Calculated properties

DFT (r2SCAN) run on Cr1 F6 Li1 V1 (P-31c, no. 163) finished: volume of the unit cell (18 atoms) = 193.7 Å³, volume per atom = 10.76 Å³
DFT-PBEsol run on In1 Ru3 Ti2 (P4/mmm, no. 123) finished: unit cell volume = 88.90 Å³, number of formula units Z = 1
SOGGA run on Al1 Cu1 Ni1 (Imma, no. 74) finished: unit cell volume (Z = 4) = 147.1 Å³
hybrid DFT (HSE06) run on Mg4 O5 Zn1 (I4/m, no. 87) finished: volume of the unit cell = 187.4 Å³, number of formula units Z = 2
optPBE-vdW run on Bi1 Sb3 Te3 (R-3m, no. 166) finished: unit cell volume (hexagonal axes) = 1455 Å³, number of formula units Z = 6
r2SCAN+rVV10 run on Ni1 Pd2 Te6 (P-31m, no. 162) finished: unit cell volume (9 atoms) = 215.2 Å³
r2SCAN0 run on F6 Ho1 Lu1 (Fm-3m, no. 225) finished: unit cell volume (32 atoms) = 627.5 Å³, volume per atom = 19.61 Å³
BEEF-vdW run on SrNi2Si2 (I4/mmm) finished: unit cell volume = 168.7 Å³, number of atoms in the cell = 10, volume per atom = 16.87 Å³
r2SCAN+rVV10 run on Bi4GaTe7 (P-3m1) finished: cell volume = 398.2 Å³, number of formula units Z = 1, volume per atom = 33.18 Å³
DFT-PBEsol run on ordered Cd0.5Zn0.5Te (P-4m2, no. 115) finished: cell volume V = 247.4 Å³, number of atoms in the cell = 8, volume per atom = 30.92 Å³
hybrid DFT (HSE06) run on AgAlSnSe4 (I-4) finished: unit-cell volume = 387.4 Å³, number of atoms in the cell = 14, volume per atom = 27.67 Å³
DFT (r2SCAN) run on Ag1 Al2 Li1 S4 (I-4, no. 82) finished: unit cell volume = 327.8 Å³, number of formula units Z = 2
DFT-PBEsol run on Mn1 Te1 (P63/mmc, no. 194) finished: volume of the conventional unit cell (4 atoms) = 84.52 Å³
r2SCAN+SOC run on Hf2 N3 Nb2 (Imm2, no. 44) finished: cell volume V (Z = 2) = 175.8 Å³, volume per atom = 12.56 Å³
DFT (r2SCAN) run on AcOCl (P4/nmm) finished: volume of the conventional unit cell = 129.5 Å³, number of formula units Z = 2
DFT (r2SCAN) run on Al1 Fe3 (I4/mmm, no. 139) finished: volume of the unit cell (Z = 4) = 194.7 Å³
DFT (LDA) run on MgHgS2 (P3m1) finished: cell volume = 93.03 Å³, number of formula units Z = 1, volume per atom = 23.26 Å³
DFT-PBEsol run on Ni3InSnSe2 (R-3m) finished: volume of the unit cell (hexagonal axes, Z = 3) = 347.8 Å³
r2SCAN0 run on elpasolite Cs2NaYF6 (Fm-3m) finished: volume of the unit cell = 728.0 Å³, number of formula units Z = 4
DFT-PBEsol run on Ni2W2Si3Ge (P4mm) finished: cell volume = 103.4 Å³, number of atoms in the cell = 8, volume per atom = 12.92 Å³
rev-vdW-DF2 run on Ge2V2Te5 (P-3m1) finished: unit cell volume = 231.9 Å³, number of atoms in the cell = 9, volume per atom = 25.77 Å³
DFT-PBE run on Fe3 O12 Pt1 Sr4 (Im-3m, no. 229) finished: conventional cell volume = 473.6 Å³, number of formula units Z = 2
DFT-PBEsol run on Ge1 N2 Zr1 (P4/mmm, no. 123) finished: conventional cell volume = 47.31 Å³, number of atoms in the cell = 4
DFT-PBEsol run on Hf3Cr2In3 (Immm) (remark: not the ground state) finished: cell volume (16 atoms) = 299.3 Å³